- Ni<sub>16</sub>Co<sub>13</sub> (space group #217): r²SCAN share of the positive part of the expansion at 300 K that modes with a negative Grüneisen parameter cancel, by r2SCAN 0.00 %, mean linear thermal expansion at 300 K in the full quasi-harmonic approximation by r2SCAN 12.1 10⁻⁶/K, thermal stress on silicon for each kelvin (from the expansion by r2SCAN) 2.44 MPa/K
- Nb<sub>5</sub>Si<sub>3</sub>B (space group #193): r²SCAN share of the positive part of the expansion at 300 K that modes with a negative Grüneisen parameter cancel, by r2SCAN 0.00 %, mean linear thermal expansion at 300 K in the full quasi-harmonic approximation by r2SCAN 6.6 10⁻⁶/K, thermal stress on silicon for each kelvin (from the expansion by r2SCAN) 1.67 MPa/K